AgZnF3 (Pm-3m) by r2SCAN+SOC => spin splitting ΔE_VB 0.00 meV, spin-splitting coefficient α_VB 0.00 eV Å, spin-splitting energy ΔE (CB) 0.00 meV, conduction-band spin-splitting constant α 0.00 eV Å
Ba3Mn2O8 (R-3m) by r2SCAN+U => vibrational Helmholtz free energy at 50 K 58 meV atom⁻¹, vibrational Helmholtz free energy at 100 K 55 meV atom⁻¹, vibrational Helmholtz free energy at 200 K 41 meV atom⁻¹, vibrational Helmholtz free energy at 298 K 18 meV atom⁻¹, vibrational Helmholtz free energy at 600 K -90 meV atom⁻¹, vibrational Helmholtz free energy at 1000 K -289 meV atom⁻¹
4Hb-TaS2, -3% [1-100] uniaxial strain by r2SCAN+D3(BJ) => DOS within ~0.4 eV of E_F 0.490 states/eV per atom, strain energy per atom 10.46 meV atom⁻¹, uniaxial stress (tension positive) -5.804 GPa
Ta2PdS6 (C2/m) by r2SCAN+SOC (remark: The undoped crystal's own electrons and holes change the coefficient by 10 μV/K or more up to 10²⁰ per cm³ at 300 K, up to 10²⁰ at 600 K and up to 10²⁰ at 900 K, and the second set's often at heavier doping and lower temperature too. Those values, of which some even have their sign reversed, hang on the overlap, and on giving electrons and holes the same relaxation time. r2SCAN can close a real gap. HSE06 gives these bands a gap of 0.32 eV) => intrinsic S at T = 300 K along the principal axis with the smallest σ -69 μV K⁻¹, intrinsic S at T = 600 K along the principal axis with the smallest σ -126 μV K⁻¹, intrinsic S at T = 900 K along the principal axis with the smallest σ -136 μV K⁻¹
Sr2MnGaTe5 (Cmc21), at 300 K by r2SCAN+rVV10 (remark: metallic, and in good metals electrons carry most of the heat; the lattice part leaves out scattering by electrons, so may be too high) => single-grain lattice thermal conductivity κ_l (a axis, 100 nm grain) 1.3 W/(m K), κ_L along b in a single 100 nm grain 0.35 W/(m K), c-axis lattice thermal conductivity of a single 100 nm grain 0.42 W/(m K)
ScRhF6 (R-3), electrons by PBEsol on HSE06 bands (remark: The power factor isn't converged with the carriers' mesh of wavevectors; At their thermal speed the carriers would travel less than 0.5 nm between collisions, so transport in bands, which the calculation assumes, doesn't hold) => drift mobility along the a axis at 300 K 5.1 cm² V⁻¹ s⁻¹, drift mobility along the c axis at 300 K 5.9 cm² V⁻¹ s⁻¹
Sc4PtAl (F-43m) by DFT (r2SCAN) => E_form -0.70 eV atom⁻¹
Sn2Sb2Te4S (P-3m1) by r2SCAN+rVV10 => Pugh ratio (K/G) 1.55, longitudinal elastic wave velocity (v_l) 3.30 km/s, transverse speed of sound 1.94 km/s, average elastic wave velocity v_m 2.15 km/s, Debye characteristic temperature 205 K, minimum lattice thermal conductivity 0.41 W/(m K)
Ti6Sn2Sb (P-62m) by DFT (r2SCAN) => E_form -0.37 eV atom⁻¹
Be2CON2 (Pnma) by r2SCAN+rVV10 => E_form -1.35 eV atom⁻¹
Rh3Pd (P4/mmm) by DFT (r2SCAN) => main component V_zz of the EFG tensor at Pd 1.75 ×10²¹ V/m², (V_xx − V_yy)/V_zz at the Pd site 0.00, magnitude of the Pd quadrupole coupling constant 28.0 MHz, frequency of the uppermost Pd NQR line 8.40 MHz
NaLuRuH6 (F-43m), +6.75% shear, axes [110] and [001] by DFT (PBEsol) (remark: without LO-TO splitting) => maximum zone-center phonon frequency (no LO-TO splitting) 1868 cm^-1
BaPdS2 (Cmcm) by r2SCAN+SOC (remark: The undoped crystal's own electrons and holes change the coefficient by 10 μV/K or more up to 10¹⁸ per cm³ at 300 K, up to 10¹⁹ at 600 K and up to 10²⁰ at 900 K, and the second set's often at heavier doping and lower temperature too. Those values, of which some even have their sign reversed, hang on the gap, and on giving electrons and holes the same relaxation time. r2SCAN usually makes a gap too narrow. HSE06 gives these bands a gap of 1.19 eV) => Seebeck coefficient S of the undoped material at 300 K -180 μV K⁻¹, Seebeck coefficient S of the undoped material at 600 K -118 μV K⁻¹, Seebeck coefficient S of the undoped material at 900 K -115 μV K⁻¹
MgSc2GeN4 (I-42m), -0.5% [100] uniaxial strain by DFT (PBEsol) => calculated VBM–CBM gap 2.69 eV
Ta2PdGa3 (P63/mmc) by DFT (r2SCAN) => resistivity × MFP, worst axis 29.4 ×10⁻¹⁶ Ω m²
monoclinic HfO2 (P21/c), C_O-C_O complex by hybrid DFT (HSE06) (remark: C_O–C_O(+8) may not be converged; the host may rearrange around C_O–C_O(+8); a level of C_O–C_O may be missing) => association energy ((C_O-C_O)⁺⁸ from C_O⁺⁴ + C_O⁺⁴, > 0 is attractive) -2.32 eV
VMo2S4 (C2/m) by hybrid DFT (HSE06) => calculated VBM–CBM gap 0.83 eV
γ-Si3N4, P_N defect, in the growth environment that most promotes this defect by r2SCAN with HSE06 band edges (remark: further charges may be stable) => charge-state -2 formation energy (E_F at the VB maximum) 14.28 eV
TlMgGaF6 (Imma) by DFT (r2SCAN) => electron density-of-states effective mass 3.4 m0, effective density of states for electrons at T = 300 K 1.6e+20 cm^-3, energy difference between the first and second conduction bands 0.30 eV, effective hole mass 7.6 m0, m_dh* 17 m0, effective density of states in the valence band at 300 K 1.7e+21 cm^-3
SrSb2 (P21/m) by r2SCAN+SOC (remark: The undoped crystal's own electrons and holes change the coefficient by 10 μV/K or more up to 10¹⁹ per cm³ at 300 K, up to 10²⁰ at 600 K and up to 10²⁰ at 900 K, and the second set's often at heavier doping and lower temperature too. Those values, of which some even have their sign reversed, hang on the gap, and on giving electrons and holes the same relaxation time. r2SCAN usually makes a gap too narrow. HSE06 gives these bands a gap of 0.07 eV) => intrinsic conductivity per unit relaxation time (σ/τ) along the best-conducting principal axis at T = 300 K 2.2 ×10¹⁸ per Ω m s, intrinsic conductivity per unit relaxation time (σ/τ) along the best-conducting principal axis at T = 600 K 9.6 ×10¹⁸ per Ω m s, intrinsic conductivity per unit relaxation time (σ/τ) along the best-conducting principal axis at T = 900 K 21 ×10¹⁸ per Ω m s, undoped σ/τ along the second-best conducting axis at 300 K 1.6 ×10¹⁸ per Ω m s, undoped σ/τ along the second-best conducting axis at 600 K 8.0 ×10¹⁸ per Ω m s, undoped σ/τ along the second-best conducting axis at 900 K 17 ×10¹⁸ per Ω m s
Ca (001) bonded to FeB-structured HfSi (210) by r2SCAN+rVV10 (remark: this method failed its lab check) => work of separation (WoS) 1.62 J/m2, adhesion energy W_ad (capped at twice the metal's surface energy) 1.10 J/m2, Young's contact angle 0 degrees
Cu2VO3(PO4) (Cm) by r2SCAN and HSE06 (remark: signs depend on the cell's orientation) => e31 0.40 C/m2, e32 0.33 C/m2, e33 0.53 C/m2, e35 0.23 C/m2
Sr3Ca3SnS8 (R-3m) by r2SCAN+rVV10 => ab-plane effective electron mass 0.38 m0, m_e* along c 0.41 m0
Ag4SnBi (F-43m), neutral V_Ag defect, 24-atom simulation cell by hybrid DFT (HSE06) => DOS within ~0.4 eV of E_F 0.324 states/eV per atom